compound  symmetry  system  theory  remark  result
Ca3B2N4  #58  carbon dopant on a nitrogen site, at (x, y, z) = (0.08, 0.75, 0), Wyckoff 4g  r2SCAN with HSE06 band edges  -  number of unpaired electrons in the +1 charge state 2; number of unpaired electrons in the 0 charge state 1; number of unpaired electrons in the -1 charge state 0.00
strontium dinitrate  #205  chlorine dopant on an oxygen site  r2SCAN with HSE06 band edges  -  number of unpaired electrons in the +1 charge state 0.00; number of unpaired electrons in the 0 charge state 1; number of unpaired electrons in the -1 charge state 0.00
rock-salt calcium sulphide  #225  sodium dopant on a calcium site  r2SCAN with HSE06 band edges  further charges may be stable  number of unpaired electrons in the 0 charge state 1; number of unpaired electrons in the -1 charge state 0.00
BiF5  I4/m  Mo on Bi's site  r2SCAN+rVV10 with HSE06 band edges  further charges may be stable  number of unpaired electrons in the +1 charge state 0.00; number of unpaired electrons in the 0 charge state 1
Y3BiO3  #12  antisite oxygen on the bismuth sublattice  r2SCAN with HSE06 band edges  -  number of unpaired electrons in the +1 charge state 0.00; number of unpaired electrons in the 0 charge state 1; number of unpaired electrons in the -1 charge state 0.00
ordered In0.25Ga0.75N  #156  magnesium dopant on an indium site  r2SCAN with HSE06 band edges  further charges may be stable  number of unpaired electrons in the 0 charge state 1; number of unpaired electrons in the -1 charge state 0.00
wurtz-stannite Li2CdSnS4  -  aluminum dopant on a tin site  r2SCAN with HSE06 band edges  -  number of unpaired electrons in the +1 charge state 0.00; number of unpaired electrons in the 0 charge state 1; number of unpaired electrons in the -1 charge state 0.00
HP2-silicon(IV) sulfide  #14  antisite sulfur on the silicon sublattice, 4e (0.2, 0.13, 0.66)  r2SCAN with HSE06 band edges  -  number of unpaired electrons in the +2 charge state 0.00; number of unpaired electrons in the +1 charge state 1; number of unpaired electrons in the 0 charge state 0.00; number of unpaired electrons in the -1 charge state 1; number of unpaired electrons in the -2 charge state 0.00
Rb2In2(Te4O10)(TeO3)2  #2  tin dopant on an indium site, 1a (0, 0, 0)  r2SCAN with HSE06 band edges  -  number of unpaired electrons in the +1 charge state 0.00; number of unpaired electrons in the 0 charge state 1; number of unpaired electrons in the -1 charge state 0.00
Ca4Nb2O9  #14  missing oxygen atom, 4e (0.48, 0.21, 0.22)  r2SCAN with HSE06 band edges  further charges may be stable  number of unpaired electrons in the +2 charge state 0.00; number of unpaired electrons in the +1 charge state 1; number of unpaired electrons in the 0 charge state 0.00
Pb2(BO3)Br  P321  O on Br's site  r2SCAN with HSE06 band edges  -  number of unpaired electrons in the +1 charge state 0.00; number of unpaired electrons in the 0 charge state 1; number of unpaired electrons in the -1 charge state 0.00
CaAs  #189  tin dopant on an arsenic site, Wyckoff site 4h, x = 1/3, y = 2/3, z = 0.22  r2SCAN+rVV10 with HSE06 band edges  further charges may be stable  number of unpaired electrons in the +1 charge state 2; number of unpaired electrons in the 0 charge state 1
ordered CdTe0.75Se0.25  #25  interstitial selenium  r2SCAN+rVV10 with HSE06 band edges  -  number of unpaired electrons in the +1 charge state 1; number of unpaired electrons in the 0 charge state 0.00
Ba3Ti2O7  Fmm2  Nb on Ti's site  r2SCAN with HSE06 band edges  further charges may be stable  number of unpaired electrons in the +1 charge state 0.00; number of unpaired electrons in the 0 charge state 1
B2AsP  P-4m2  As vacancy  r2SCAN with HSE06 band edges  further charges may be stable  number of unpaired electrons in the +1 charge state 0.00; number of unpaired electrons in the 0 charge state 1; number of unpaired electrons in the -1 charge state 0.00
orthorhombic magnesium tin nitride  -  missing nitrogen atom, 4a (0.09, 0.13, 0.38)  r2SCAN with HSE06 band edges  -  number of unpaired electrons in the +2 charge state 1; number of unpaired electrons in the +1 charge state 0.00; number of unpaired electrons in the 0 charge state 1
stannite-type Cu2CdSnTe4  -  antisite tin on the copper sublattice  r2SCAN+rVV10 with HSE06 band edges  further charges may be stable  number of unpaired electrons in the +2 charge state 1; number of unpaired electrons in the +1 charge state 0.00
6H-perovskite Ba3MgSb2O9  -  nitrogen dopant on an oxygen site, 6h site at (0.52, 0.04, 0.25)  r2SCAN with HSE06 band edges  -  number of unpaired electrons in the +1 charge state 0.00; number of unpaired electrons in the 0 charge state 1; number of unpaired electrons in the -1 charge state 0.00
anorthite (CAS2)  #2  phosphorus dopant on a silicon site, Wyckoff site 2i, x = 0.48, y = 0.75, z = 0.95  r2SCAN with HSE06 band edges  -  number of unpaired electrons in the +1 charge state 0.00; number of unpaired electrons in the 0 charge state 1; number of unpaired electrons in the -1 charge state 0.00
β-gallia  #12  zinc dopant on a gallium site, Wyckoff site 4i, x = 0.09, y = 0, z = 0.29  r2SCAN with HSE06 band edges  further charges may be stable  number of unpaired electrons in the 0 charge state 1; number of unpaired electrons in the -1 charge state 0.00
Zn2VN3  #36  antisite nitrogen on the zinc sublattice  r2SCAN with HSE06 band edges  -  number of unpaired electrons in the +3 charge state 0.00; number of unpaired electrons in the +1 charge state 0.00; number of unpaired electrons in the 0 charge state 1; number of unpaired electrons in the -1 charge state 0.00
Na6MgS4  #186  missing sulfur atom, 2b position, fractional coordinates 1/3, 2/3, 0.06  r2SCAN with HSE06 band edges  further charges may be stable  number of unpaired electrons in the +2 charge state 0.00; number of unpaired electrons in the +1 charge state 1; number of unpaired electrons in the 0 charge state 0.00
CaBi2O4  C2/c  Ni on Ca's site, site 8f at 0.21 0.21 0.34  r2SCAN with HSE06 band edges  -  number of unpaired electrons in the +2 charge state 0.00; number of unpaired electrons in the +1 charge state 1; number of unpaired electrons in the 0 charge state 2
Lu5GaS9  P-1  Ga vacancy  r2SCAN with HSE06 band edges  further charges may be stable  number of unpaired electrons in the +3 charge state 0.00; number of unpaired electrons in the +2 charge state 1; number of unpaired electrons in the +1 charge state 0.00; number of unpaired electrons in the -1 charge state 0.00; number of unpaired electrons in the -3 charge state 0.00